Calculated properties

1. KIn4 (I4/mmm): PBEsol unit-cell volume 292.8 Å³, number of atoms in the cell 10
2. ScNiP (scandium nickel phosphide) (P2$_1$/m): r²SCAN unit-cell volume 248.6 Å³, number of formula units Z 6
3. Nb2W3Re3N12 (P-62m): PBEsol unit-cell volume 218.4 Å³, number of atoms in the cell 20, volume per atom 10.92 Å³
4. GaAl$_3$N$_2$Bi$_2$ (Cmm2): PBEsol unit-cell volume 314.8 Å³, number of formula units Z 2
5. Ca-Zn-Bi compound Ca$_2$ZnBi$_2$ (Ibam): PBE+D3 unit-cell volume 601.1 Å³, number of formula units Z 4
6. Sc$_4$GeSe$_2$P (P2/m): HSE06 unit-cell volume (Z = 1) 160.7 Å³
7. Mn2CoCuSb2 (P-4m2): PBEsol unit-cell volume 100.6 Å³, number of formula units Z 1, volume per atom 16.77 Å³
8. ZrMoC$_2$ (zirconium molybdenum carbide) (P4/mmm): PET-MAD-S 1.6 (machine-learned potential) unit-cell volume 46.20 Å³, number of atoms in the cell 4
9. In$_2$PAs (P$\bar{4}$m2): PBE unit-cell volume 112.0 Å³, number of formula units Z 1
10. YTaBi$_2$O$_8$ (yttrium tantalum bismuth oxide) (Cmmm): PBEsol unit-cell volume (24 atoms) 340.4 Å³
11. Cu2ZnPbS4 (I-42m): optB88-vdW unit-cell volume 347.6 Å³, number of formula units Z 2
12. TlFeSbCl$_6$ (P$\bar{1}$): r²SCAN+rVV10 unit-cell volume 506.3 Å³, number of atoms in the cell 18, volume per atom 28.13 Å³